crystal, space group, case, theory, remark, result
CaAl2SiO6, P-1, -, HSE06, -, theoretical band gap 6.81 eV
triclinic C10H12CdN4O4, "P-1, #2", "missing oxygen atom (V_O), atomic position 2i: 0.13, 0.29, 0.89", r2SCAN+rVV10 with HSE06 band edges, -, zero phonon line (electron capture at charge +2) 2.85 eV; relaxation energy (electron capture at charge +2) 0.82 eV; mean phonon energy (electron capture at charge +2) 119 meV; classical barrier to nonradiative capture (electron capture at charge +2) 1.25 eV; emission peak if radiative (electron capture at charge +2) 2.03 eV; emission width at 300 K (electron capture at charge +2) 0.74 eV
monoclinic C10H8CdCl2I2N2, "P2_1/c, #14", -, r2SCAN+rVV10, -, bulk modulus 10 GPa
tetragonal FeGa2Ir3, "P4/mmm, #123", -, r2SCAN, -, magnetisation 0.62 T; spin polarisation at Fermi level -32 %
monoclinic HfLi4O6Pt, "C2, #5", -, r2SCAN, -, energy above hull 21 meV/atom; cohesive energy 5.18 eV/atom; density 7.20 g/cm³; formation energy with spin-orbit coupling -2.236 eV/atom
F-43m YPtSb(110) on P63/mmc LaSeF(10-12), -, -, r2SCAN+rVV10, -, work of separation 1.03 J/m²; shortest distance across 2.19 Å; interface dipole 0.35 eV
monoclinic In2SeTe2, "Cc, #9", holes, r2SCAN + SOC, -, highest power factor over relaxation time (300 K) 5.9 ×10¹⁰ W/(m K² s); highest power factor over relaxation time (600 K) 17 ×10¹⁰ W/(m K² s); highest power factor over relaxation time (900 K) 26 ×10¹⁰ W/(m K² s)
Tl2MgF8, C2/m, -, r2SCAN shifted to the HSE06 gap, -, refractive index at 589 nm (perpendicular to the ab plane) 1.61; refractive index at 589 nm (along b) 1.62; refractive index at 589 nm (along a) 1.67
monoclinic manganese(II) arsenate, "P2_1/c, #14", -, r2SCAN+U, -, elastic constant (C11) 135 GPa; elastic constant (C12) 53.8 GPa; elastic constant (C13) 82.5 GPa; elastic constant (C22) 142 GPa; elastic constant (C23) 39.2 GPa; elastic constant (C33) 104 GPa
orthorhombic Ag5SrZn2, "Immm, #71", -, r2SCAN, -, elastic constant (C44) 10.2 GPa; elastic constant (C55) 30.4 GPa; elastic constant (C66) 19.2 GPa
tetragonal Ge2Pd2Y, "P4/nmm, #129", -, r2SCAN, "metallic, and in good metals electrons carry most of the heat", longitudinal sound speed 4.44 km/s; transverse sound speed 1.77 km/s; mean sound speed 2.00 km/s; Debye temperature 226 K; minimum lattice thermal conductivity 0.64 W/(m K)
fluorite-type cobalt disilicide, -, -, "r2SCAN, for the best-conducting or the mean polarisation", above a zero of ε1 at 1.93 eV that is too damped to count, energy of the lowest plasmon for the best-conducting or the mean polarisation 21.21 eV
orthorhombic FeMn3, "Amm2, #38", -, r2SCAN, -, states at the Fermi level per eV per atom of its element (Mn 3d) 0.68; states at the Fermi level per eV per atom of its element (Fe 3d) 1.07
monoclinic F7TaYb, "P2_1/m, #11", -, r2SCAN, -, mean Bader charge (Yb) 1.89 e; mean Bader charge (Ta) 3.21 e; mean Bader charge (F) -0.73 e
YScZn2Sn2, P63/mmc, -, r2SCAN, -, "electrons per atom (filled shells, Y 4d) 2.6; band centre from the Fermi level (filled shells, Y 4d) -2.59 eV; electrons per atom (filled shells, Sc 3d) 1.9; band centre from the Fermi level (filled shells, Sc 3d) -1.99 eV; electrons per atom (filled shells, Zn 3d) 9.9; band centre from the Fermi level (filled shells, Zn 3d) -8.01 eV"
tetragonal Co8LaP8Y3, "P4/mmm, #123", -, r2SCAN, -, volume 14.3 Å³/atom